Simulation summary

DFT-r2SCAN gives Rh5GaAs in P4/mmm a conventional cell volume (Z = 1) of 102.2 Å³.